DFT results

* FeNi4Pt4Ru (P4mm), +1.5% biaxial strain in the (110) plane: mBEEF density of states within about 0.2 eV of the Fermi level 0.912 states/eV per atom, spin polarisation near the Fermi level -43.24 %, largest spin moment on one atom 3.127 μB